## GeO2 (#46)
DFT (r2SCAN) results
highest LO frequency of the IR-active modes: 1014 1/cm

## Co2FeGeO6 (R3)
r2SCAN+U and HSE06 results
highest LO frequency of the IR-active modes: 715 1/cm

## Sr3Fe2MoO9 (C2/m)
r2SCAN+U and PBEsol+U results
highest LO frequency of the IR-active modes: 804 1/cm

## Li4RuH6 (#167)
DFT (r2SCAN) results
highest LO frequency of the IR-active modes: 1617 1/cm

## Na2BSO4F3 (#2)
DFT (r2SCAN) results
highest LO frequency of the IR-active modes: 1291 1/cm

## Ba4WN4Cl2 (#11)
r2SCAN and r2SCAN+rVV10 results
highest LO frequency of the IR-active modes: 908 1/cm

## Zn2MoO4(TeO3) (#4)
DFT (r2SCAN) results
highest LO frequency of the IR-active modes: 942 1/cm

## sulvanite Cu3NbS4 (#215)
DFT (r2SCAN) results
highest LO frequency of the IR-active modes: 442 1/cm

## Sr2Bi2O5 (P21/m)
DFT (r2SCAN) results
highest LO frequency of the IR-active modes: 668 1/cm

## Sr2Si5N8 (#31)
DFT (r2SCAN) results
highest LO frequency of the IR-active modes: 1182 1/cm

## BaCu2F6 (#11)
r2SCAN and HSE06 results
highest LO frequency of the IR-active modes: 548 1/cm

## CaY2Te2Se2 (#10)
r2SCAN and r2SCAN+rVV10 results
highest LO frequency of the IR-active modes: 259 1/cm

## Mg14MnCrO16 (#47)
r2SCAN+U and HSE06 results
highest LO frequency of the IR-active modes: 712 1/cm

## ThSe2 (#62)
r2SCAN and r2SCAN+rVV10 results
highest LO frequency of the IR-active modes: 231 1/cm

## AgV2F12 (#2)
r2SCAN+rVV10 and HSE06 results
highest LO frequency of the IR-active modes: 825 1/cm

## AgMgScF6 (#163)
DFT (r2SCAN) results
highest LO frequency of the IR-active modes: 582 1/cm

## InGaN2 (#26)
DFT (r2SCAN) results
highest LO frequency of the IR-active modes: 683 1/cm

## Cu2MoO4 (Fd-3m)
DFT (r2SCAN) results
highest LO frequency of the IR-active modes: 748 1/cm

## pyrochlore Sm2Sn2O7
DFT (r2SCAN) results
highest LO frequency of the IR-active modes: 680 1/cm

## LaCuOTe (#129)
DFT (r2SCAN) results
highest LO frequency of the IR-active modes: 511 1/cm

## Zn2FeRh3O8 (#166)
r2SCAN+U and HSE06 results
highest LO frequency of the IR-active modes: 657 1/cm

## Mn3Fe2Ge3O12 garnet
r2SCAN+U and HSE06 results
highest LO frequency of the IR-active modes: 808 1/cm

## Ruddlesden-Popper Ba3Zr2S7 (#139)
r2SCAN and r2SCAN+rVV10 results
highest LO frequency of the IR-active modes: 433 1/cm

## BaLaAgTeSe2 (Cmcm)
r2SCAN and r2SCAN+rVV10 results
highest LO frequency of the IR-active modes: 184 1/cm